crystal & symmetry & system & method & work function [eV] \\
\hline
LiRhPdSb & P4/nmm & (100) surface & r2SCAN & 4.04 \\
hexagonal Dy$_{2}$Co$_{7}$B$_{3}$ & P6/mmm & (10$\bar{1}$0) surface plane, CoB$_{3}$ termination above 8 Co & r2SCAN & 5.06 \\
orthorhombic Ca$_{3}$Ir$_{3}$Zn & Cmcm & (100) surface plane, Ca$_{3}$Ir$_{3}$Zn termination above Ca$_{3}$Ir$_{3}$Zn & r2SCAN & 3.46 \\
Li2NbNi9Zn4Sb2 & I4/mmm & (001) surface, no spin & r2SCAN & 3.93 \\
TiMoSi & Pnma & (001) surface, 12.0 Å film & r²SCAN+D3(BJ)-ATM & 4.45 \\
hexagonal LaZn$_{5}$ & P6/mmm & (10$\bar{1}$1) surface plane, LaZn$_{2}$ termination above Zn & r2SCAN & 3.25 \\
rhombohedral Sc$_{16}$O$_{15}$ & R$\bar{3}$m & (10$\bar{1}$1) surface plane, a half layer of Sc termination above a half layer of O, 4 Sc, 4 O, 4 Sc and 4 O & r2SCAN & 3.23 \\
tetragonal HfVGe & P4/nmm & (101) surface plane, a half layer of Hf termination above V & r2SCAN & 3.58 \\
tetragonal Ta$_{4}$WMn & P4/mmm & (001) surface plane, Ta termination above W & r2SCAN & 4.09 \\
DyIr2B2 & Fddd & (010) slab, B termination above DyIr2 & r2SCAN & 4.61 \\
Co3Pt & Pm-3m & (111) surface & r2SCAN & 5.01 \\
rhombohedral Sr$_{2}$P & R$\bar{3}$m & (11$\bar{2}$0) surface plane, film thickness 11.1 Å & r²SCAN+rVV10 & 2.59 \\
cubic LaIr$_{2}$ & Fd$\bar{3}$m & (111) surface plane, a half layer of Ir termination above La & r2SCAN & 2.83 \\
orthorhombic NiIn$_{2}$ & Fddd & (010) surface plane, film thickness 9.4 Å & HSE06 & 4.11 \\
CuGa$_{2}$Te$_{4}$ & - & (101) thin film, film thickness ~10 Å, plane indexed on the ordered lattice, S replacing the outermost Te atoms & PBEsol & 5.49 \\
orthorhombic Ni$_{2}$AgSn & Ama2 & (100) surface plane, film thickness 6.6 Å & PBEsol & 4.65 \\
cubic Sc$_{3}$BiO & Pm$\bar{3}$m & (110) surface plane & r²SCAN+rVV10 & 3.41 \\
hexagonal Ca$_{3}$Pt$_{2}$In$_{3}$ & P$\bar{6}$2m & (10$\bar{1}$0) surface plane, film thickness 6.4 Å & vdW-DF-cx & 3.08 \\
trigonal Pd$_{2}$AgSn$_{2}$ & P$\bar{3}$m1 & (10$\bar{1}$0) surface plane, film thickness 3.9 Å & r2SCAN & 4.50 \\
trigonal Pd$_{6}$S & P$\bar{3}$1c & (11$\bar{2}$3) surface plane & r2SCAN & 4.95 \\
Sc$_{3}$Ru$_{2}$Co & - & (110) thin film, t$_{film}$ ≈ 9 Å, surface ∥ parent {110}_cubic, outermost Co → Rh & BEEF-vdW & 4.20 \\
monoclinic La$_{3}$RuSi$_{3}$ & C2/m & (20$\bar{1}$) surface plane, La termination above La and La & r2SCAN & 2.20 \\
TaNbMoP3 & Cm & (010) surface, 6.5 Å film & r²SCAN+SOC & 4.26 \\
hexagonal Sc$_{5}$Si$_{3}$ & P6$_{3}$/mcm & (10$\bar{1}$1) surface plane, 2 Sc termination above Si & r2SCAN & 3.11 \\
monoclinic Mn$_{2}$Co$_{4}$SiAs & P2$_{1}$/m & (110) surface plane & r2SCAN & 4.59 \\
Heusler ScNi$_{2}$In & - & (111) surface plane, a half layer of Ni termination above Sc & r2SCAN & 3.58 \\
tetragonal Nb$_{5}$Ge$_{3}$ & I4/mcm & (001) surface plane & r2SCAN & 3.78 \\
monoclinic NiTi$_{2}$S$_{4}$ & C2/m & (40$\bar{1}$) surface plane, S termination above Ti & r2SCAN & 5.15 \\
tetragonal Sc$_{3}$CoZn$_{2}$ & P4/mmm & (110) surface plane, film thickness 9.0 Å & PBEsol & 3.72 \\
orthorhombic V$_{5}$B$_{6}$ & Cmmm & (111) surface plane & r2SCAN & 4.66 \\
MgYPdAu & - & (110) film, about 12 Å thick, with Cu for the outermost Au & WC & 2.90 \\
MgZr$_{2}$Au$_{3}$ & - & (101) thin film, approximately 12 Å in thickness, {301}-oriented in the parent tetragonal frame, silver in place of the outermost gold & vdW-DF-C09 & 3.55 \\